Within r2SCAN+rVV10 with HSE06 band edges, nitrogen substituting for sulfur in As$_{2}$Se$_{2}$S (C2/m) (at the chemical potential limit most favorable to the defect) is found to have a formation energy with Fermi level at valence band top (charge 0) of 2.74 eV and a formation energy with Fermi level at valence band top (charge -1) of 2.74 eV.
Boron substituting for silicon in NbAl$_{3}$Ca$_{3}$Si$_{2}$O$_{14}$ (P321) (at the chemical potential limit most favorable to the defect) was studied in r2SCAN with HSE06 band edges, where its formation energy with Fermi level at valence band top (charge +2) equals -0.41 eV, its formation energy with Fermi level at valence band top (charge +1) equals 0.37 eV, its formation energy with Fermi level at valence band top (charge 0) equals 1.45 eV and its formation energy with Fermi level at valence band top (charge -1) equals 3.38 eV.